First-principles data

Task: estimate the PBEsol+DMFT result for Au7AgPdSn3 [Imm2].
Answer: electronic heat capacity coefficient γ 7.12 mJ/(mol K²)

Q: What does PBEsol+DMFT give for a (0001) slab of Y3Co2 [P-3m1] (11.6 Å slab)?
A: The electronic heat capacity coefficient γ is 11.580 mJ/(mol K²).